Simulation summary

AsCdGeP (I212121) | r2SCAN + SOC (remark: The undoped crystal's own electrons and holes change the coefficient by 10 μV/K or more up to 10¹⁸ per cm³ at 900 K, and the second set's often at heavier doping and lower temperature too. Those values hang on the gap, and on giving electrons and holes the same relaxation time. r2SCAN usually makes a gap too narrow. HSE06 gives these bands a gap of 1.07 eV) | S_undoped(600 K) -379 uV/K | S_undoped(900 K) -254 uV/K
CuGePS (R3m) | HSE06 + SOC | intrinsic a-axis thermopower at room temperature -314 uV/K | intrinsic a-axis thermopower at 600 K -202 uV/K | intrinsic a-axis thermopower at 900 K -173 uV/K | Seebeck coefficient Sc of the undoped material at room temperature -558 uV/K | Seebeck coefficient Sc of the undoped material at 600 K -295 uV/K | Seebeck coefficient Sc of the undoped material at 900 K -200 uV/K
Cu2HgS3SeSi (Cm) | r2SCAN + SOC (remark: The undoped crystal's own electrons and holes change the coefficient by 10 μV/K or more up to 10¹⁸ per cm³ at 600 K and up to 10¹⁹ at 900 K, and the second set's often at heavier doping and lower temperature too. Those values, of which some even have their sign reversed, hang on the gap, and on giving electrons and holes the same relaxation time. r2SCAN usually makes a gap too narrow. HSE06 gives these bands a gap of 1.39 eV) | undoped Seebeck coefficient along the best-conducting direction at room temperature -464 uV/K | undoped Seebeck coefficient along the best-conducting direction at 600 K -314 uV/K | undoped Seebeck coefficient along the best-conducting direction at 900 K -242 uV/K | zero-doping Seebeck coefficient at room temperature in the second most conductive principal direction -777 uV/K | zero-doping Seebeck coefficient at 600 K in the second most conductive principal direction -318 uV/K | zero-doping Seebeck coefficient at 900 K in the second most conductive principal direction -225 uV/K
Ag2SeO4 (Fddd) | r2SCAN + SOC (remark: The undoped crystal's own electrons and holes change the coefficient by 10 μV/K or more up to 10¹⁸ per cm³ at 600 K and up to 10¹⁹ at 900 K, and the second set's often at heavier doping and lower temperature too. Those values, of which some even have their sign reversed, hang on the gap, and on giving electrons and holes the same relaxation time. r2SCAN usually makes a gap too narrow. HSE06 gives these bands a gap of 2.16 eV) | intrinsic a-axis thermopower at 600 K -605 uV/K | intrinsic a-axis thermopower at 900 K -422 uV/K | intrinsic Seebeck coefficient along the b axis at 600 K -653 uV/K | intrinsic Seebeck coefficient along the b axis at 900 K -446 uV/K | Seebeck coefficient Sc of the undoped material at 600 K -622 uV/K | Seebeck coefficient Sc of the undoped material at 900 K -425 uV/K
InSbSe2 (R-3m) | HSE06 + SOC | S_undoped(300 K) -3 uV/K | S_undoped(600 K) 20 uV/K | S_undoped(900 K) 29 uV/K
Se5Sn (C2/m) | HSE06 + SOC | undoped Seebeck coefficient along the best-conducting direction at 600 K 45 uV/K | undoped Seebeck coefficient along the best-conducting direction at 900 K -52 uV/K | zero-doping Seebeck coefficient at 600 K in the second most conductive principal direction -526 uV/K | zero-doping Seebeck coefficient at 900 K in the second most conductive principal direction -403 uV/K | intrinsic S at T = 600 K along the principal axis with the smallest σ -127 uV/K | intrinsic S at T = 900 K along the principal axis with the smallest σ -68 uV/K
YNbN2 (P63/mmc) | HSE06 + SOC | intrinsic a-axis thermopower at room temperature 432 uV/K | intrinsic a-axis thermopower at 600 K 223 uV/K | intrinsic a-axis thermopower at 900 K 146 uV/K | Seebeck coefficient Sc of the undoped material at room temperature -699 uV/K | Seebeck coefficient Sc of the undoped material at 600 K -451 uV/K | Seebeck coefficient Sc of the undoped material at 900 K -362 uV/K
Ca4GeP4 (P42/nmc) | HSE06 + SOC | S_undoped(600 K) -232 uV/K | S_undoped(900 K) -179 uV/K